Simulation summary

L10 CoNi [P4/mmm]
functional: PET-OMat-S (machine-learned potential)
unit cell volume: 21.65 Å³
number of formula units Z: 1